DFT results

Calculations on Y10RuCd3 intermetallic (P63/mmc, no. 194) with DFT (r2SCAN) yield a mean atoms-in-molecules (AIM) charge on Ru of -3.19 e and a mean atoms-in-molecules (AIM) charge on Cd of -1.98 e.

Calculations on AcSCl (F-43m) (-1% biaxial strain in the (111) plane) with DFT (r2SCAN) (remark: without LO-TO splitting) yield a highest optical phonon frequency at Γ of 225 cm^-1.

With r²SCAN+rVV10 with HSE06 band edges, we obtain for F-43m CdS(110) on I4mm BaSrTi2O6(100) [perovskite (110)] a hole barrier from CdS into BaSrTi2O6 of 0.992 eV and an electron barrier from BaSrTi2O6 into CdS of -0.203 eV.

Calculations on a-CoNiFeTa (atomic ratio Co:Ni:Fe:Ta = 37:30:20:13) with DFT (r2SCAN) (remark: a learned potential made the glass) yield a mass density (ρ) of 10.281 g/cm3, a mean coordination number ⟨r⟩ of 12.45, an average bond distance of 2.571 Å and a formation energy per atom of 0.031 eV per atom.

Calculations on the lanthanum aluminum nitride La6Al2N (Fm-3m, no. 225) with DFT (r2SCAN) yield a shear modulus μ of 21.1 GPa, a Young's modulus of 54.1 GPa, a Poisson coefficient of 0.28, a calculated density of 5.77 g/cm3, a bulk modulus (K) of 41.9 GPa and a universal anisotropy factor AU of 0.55.

With DFT (r2SCAN), we obtain for the strontium rhodium silicide Sr2Rh5Si4 (Fmmm, no. 69) a 400–700 nm absorption cross section per volume of a sphere in water in the small-particle limit of 23 μm²/μm³ and a 700–1350 nm absorption cross section per volume of a sphere in water in the small-particle limit of 6.1 μm²/μm³.

With r²SCAN+rVV10, we obtain for orthorhombic MoO3(100) with a monoclinic Li3TaO4(001) overlayer a work of interfacial separation of 0.25 J m-2, a d_min (film–substrate) of 2.29 Å and an interface dipole of -0.24 eV.

Calculations on MgGa3Al intermetallic (Cmce, no. 64) with DFT (r2SCAN) yield a Ga 4s partial density of states at the Fermi level per eV per Ga atom of 0.085, a Ga 4p partial density of states at the Fermi level per eV per Ga atom of 0.30 and an Al 3p partial density of states at the Fermi level per eV per Al atom of 0.18.

With PET-OMAD-S+D3(BJ) (machine-learned potential), we obtain for kesterite-type CZGeS a lowest optical phonon frequency at Γ (imaginary shown as negative) of 72.85 cm^-1.

Calculations on holes in Cu2ZnSnSe2S2 (Fmm2) with r²SCAN+SOC (remark: The undoped crystal's own electrons and holes change the coefficient by 10 μV/K or more up to 10¹⁸ per cm³ at 300 K, up to 10¹⁹ at 600 K and up to 10²⁰ at 900 K, and the second set's often at heavier doping and lower temperature too. Those values, of which some even have their sign reversed, hang on the gap, and on giving electrons and holes the same relaxation time. r2SCAN usually makes a gap too narrow. HSE06 gives these bands a gap of 0.82 eV) yield a S at carrier concentration 1e+18 cm⁻³ and T = 900 K of -68 uV/K, a S at carrier concentration 1e+19 cm⁻³ and T = 900 K of -6 uV/K, a S at carrier concentration 1e+20 cm⁻³ and T = 900 K of 271 uV/K and a S at carrier concentration 1e+21 cm⁻³ and T = 900 K of 166 uV/K.

Calculations on BaZn(CO3)F2 (P63/m, no. 176) with GW (G0W0 from r²SCAN) yield a computed smallest direct gap of 8.58 eV, a quasiparticle weight at the valence band maximum of 0.80, a QP weight at the CBM of 0.86, a computed band-gap energy (incl. SOC) of 8.47 eV and a computed spin-orbit-corrected direct band-gap energy of 8.58 eV.

Calculations on C22H14Cl2F4N6O2Zn (C2, no. 5) with r²SCAN+rVV10 yield a size of the O NMR quadrupolar coupling CQ of 9.54 MHz, a highest nuclear quadrupole resonance frequency of oxygen of 2.86 MHz, an electric field gradient Vzz at Cl of 11.5 ×10²¹ V/m², an electric field gradient asymmetry η at the chlorine nucleus of 0.05, a size of the Cl NMR quadrupolar coupling CQ of 22.7 MHz and a highest nuclear quadrupole resonance frequency of chlorine of 11.3 MHz.

With DFT (r2SCAN), we obtain for CaYZn10 intermetallic (Pmmm, no. 47) a shear modulus μ of 53.9 GPa, a Young's modulus of 133 GPa, a Poisson coefficient of 0.23, a calculated density of 6.46 g/cm3, a bulk modulus (K) of 81.4 GPa and a universal anisotropy factor AU of 0.14.

With DFT (r2SCAN), we obtain for Y5RhGa2 (Pbam) a volume per atom of 25.2 A^3/atom.

With DFT (r2SCAN), we obtain for a VSi2/CdTe(001) stack an interfacial energy of 1.62 J m-2.

Calculations on BiOCl on MgPSe3 with r²SCAN+rVV10 with HSE06 band edges (remark: this method failed a lab check: barrier for holes) yield a hole barrier from MgPSe3 into BiOCl of 1.61 eV.